First-principles data

HSE06 hybrid DFT run on C18H12CuKN2O2 (No. 2), (011) facet, H (out of COH) termination above H (out of CH2), C (out of CuC2NH), CH (out of C4H), C (out of CH2), N, 2 H (out of CH2), 3 C (out of C4H), CuCNH (out of CuC2NH), CH (out of CH2), C, 2 C, CO (out of COH) and C2H, from the bulk band edges finished: surface electron affinity = 2.00 eV
r2SCAN meta-GGA run on orthorhombic BaSiO3, (001) facet, O termination above Ba, from the bulk band edges finished: surface electron affinity = 0.16 eV
GGA-PBEsol run on monoclinic HfO2, (110) facet, 10.8 Å film finished: surface electron affinity = 2.00 eV [experiment: HfO2 (phase not stated): surface electron affinity = 2.5 eV]
r2SCAN meta-GGA run on KAsO3 (No. 19), (010) facet, O termination above O, from the bulk band edges finished: surface electron affinity = 4.04 eV
r2SCAN+rVV10 run on Cs2PdI2Br4 (No. 139), (101) facet, half a plane of I termination above I, from the bulk band edges finished: surface electron affinity = 5.36 eV
DFT-LDA run on BaSn2Te3 (No. 15), (100) facet, 14.0 Å film finished: surface electron affinity = 4.61 eV
HSE06 hybrid DFT run on MgTiIrAl (No. 216), (110) facet, MgTiIrAl termination above MgTiIrAl, from the bulk band edges finished: surface electron affinity = 2.62 eV
r2SCAN meta-GGA run on La2GaN3 (C2/c), (001) surface, ending in N over La, from the bulk band edges finished: surface electron affinity = 2.10 eV
HSE06 hybrid DFT run on Cu2ScO4 (No. 88), (101) facet, O termination above ScO, from the bulk band edges finished: surface electron affinity = 4.82 eV
HSE06 hybrid DFT run on Ga2SiSe (No. 122), (110) facet, 6.0 Å film finished: surface electron affinity = 4.60 eV
r2SCAN meta-GGA run on Mg2ZnSeS2 (No. 36), (100) facet, ZnSe termination above S, from the bulk band edges finished: surface electron affinity = 3.46 eV
TASK run on Mo2S2SeTe, two-dimensional structure (remark: doubtful) finished: electron affinity = 4.27 eV
r2SCAN+rVV10 run on Cs3In2Br9 (P63/mmc), (0001) surface, ending in Cs over 3 Br, from the bulk band edges finished: surface electron affinity = 3.84 eV
r2SCAN meta-GGA run on Ba2Cu(OH)6 (No. 14), (001) facet, half a plane of H termination above O, from the bulk band edges finished: surface electron affinity = 2.08 eV
HISS run on Rb2PdH4 (P42/mnm), (100) surface, 5.8 Å film finished: surface electron affinity = 1.00 eV